Simulation summary

rhombohedral CaMnZr2O6(10-11) surface (space group R3), on: cation; r2SCAN+U (remark: with the H2O split); H2O adsorption energy at a metal or metalloid cation site: -2.20 eV